r2SCAN predicts that InGa2CrS6 [C2/c] has a modulus of rigidity (G) of 38.2 GPa, a modulus of elasticity of 98.4 GPa, a Poisson ratio of 0.29, a mass per unit volume of 4.07 g cm⁻³, a bulk modulus under hydrostatic loading of 76.9 GPa and a universal elastic anisotropy (A_U) of 0.33.
a hydrogen-like model (on r2SCAN+rVV10's band mass) predicts that N vacancy in In4Al3N7 [P3] (remark: a hydrogen-like estimate) has a DD-RSH-CAM donor transition level below the conduction band minimum of 0.03 eV.